Calculated properties

Within r²SCAN+rVV10, the HfSiS–single-layer WSe$_2$ interface is found to have an unrelaxed W$_{sep}$ of 0.303 J m-2, a height of the monolayer above the substrate surface of 3.427 Å, a WF of the contact of 4.696 eV and a ΔE$_{vac}$ on adding the sheet of 0.033 eV.

monolayer HfSe2 on Sc(0001) was studied in r²SCAN+rVV10 (remark: the sheet didn't stay whole), where its unrelaxed W$_{sep}$ equals 2.10 J m-2, its height of the monolayer above the substrate surface equals 2.17 Å, its WF of the contact equals 3.68 eV and its ΔE$_{vac}$ on adding the sheet equals 1.09 eV.

Within r²SCAN+rVV10, monolayer SnS on RuAl(110) is found to have an unrelaxed W$_{sep}$ of 1.585 J m-2, a height of the monolayer above the substrate surface of 2.464 Å, a WF of the contact of 4.804 eV and a ΔE$_{vac}$ on adding the sheet of -0.694 eV.

Within r²SCAN+rVV10, the Ag(111)–single-layer α-In$_2$Se$_3$ (tetrahedral In down) interface is found to have an unrelaxed W$_{sep}$ of 0.555 J m-2, a height of the monolayer above the substrate surface of 2.723 Å, a WF of the contact of 4.357 eV and a ΔE$_{vac}$ on adding the sheet of 1.156 eV.

the Pt(111)–single-layer Sb$_2$Te$_3$ interface was studied in r²SCAN+rVV10, where its unrelaxed W$_{sep}$ equals 1.69 J m-2, its height of the monolayer above the substrate surface equals 2.29 Å, its WF of the contact equals 5.82 eV and its ΔE$_{vac}$ on adding the sheet equals -1.19 eV.

Within r²SCAN+rVV10, monolayer MoSSe (S side down) on W(110) (remark: the sheet didn't stay whole) is found to have an unrelaxed W$_{sep}$ of 2.06 J m-2, a height of the monolayer above the substrate surface of 2.25 Å, a WF of the contact of 5.02 eV and a ΔE$_{vac}$ on adding the sheet of -0.626 eV.

Within r²SCAN+rVV10, the Pb(111)–single-layer Bi$_2$Se$_3$ interface is found to have an unrelaxed W$_{sep}$ of 0.441 J m-2, a height of the monolayer above the substrate surface of 3.11 Å, a WF of the contact of 3.93 eV and a ΔE$_{vac}$ on adding the sheet of 0.676 eV.

the NbC(100)–single-layer MoTe$_2$ interface was studied in r²SCAN+rVV10, where its unrelaxed W$_{sep}$ equals 0.797 J m-2, its height of the monolayer above the substrate surface equals 3.065 Å, its WF of the contact equals 3.684 eV and its ΔE$_{vac}$ on adding the sheet equals 0.244 eV.

Within r²SCAN+rVV10, the WSi$_2$(110)–single-layer SnS$_2$ interface (remark: the sheet didn't stay whole) is found to have an unrelaxed W$_{sep}$ of 3.013 J m-2, a height of the monolayer above the substrate surface of 2.283 Å, a WF of the contact of 4.275 eV and a ΔE$_{vac}$ on adding the sheet of 1.170 eV.

the Cr(110)–single-layer ZrSe$_2$ interface was studied in r²SCAN+rVV10 (remark: the sheet didn't stay whole), where its unrelaxed W$_{sep}$ equals 2.50 J m-2, its height of the monolayer above the substrate surface equals 2.12 Å, its WF of the contact equals 4.96 eV and its ΔE$_{vac}$ on adding the sheet equals -0.0683 eV.

the ZrSiS–single-layer MoSi$_2$N$_4$ interface was studied in r²SCAN+rVV10, where its unrelaxed W$_{sep}$ equals 0.313 J m-2, its height of the monolayer above the substrate surface equals 3.265 Å, its WF of the contact equals 4.842 eV and its ΔE$_{vac}$ on adding the sheet equals -0.081 eV.

Within r²SCAN+rVV10, the 1T-TaSe$_2$–single-layer Sb$_2$Te$_3$ interface is found to have an unrelaxed W$_{sep}$ of 0.293 J m-2, a height of the monolayer above the substrate surface of 3.375 Å and a WF of the contact of 4.849 eV.

Within r²SCAN+rVV10, the ZrTe$_2$–single-layer PtSe$_2$ interface is found to have an unrelaxed W$_{sep}$ of 0.256 J m-2, a height of the monolayer above the substrate surface of 3.48 Å, a WF of the contact of 5.04 eV and a ΔE$_{vac}$ on adding the sheet of -0.000353 eV.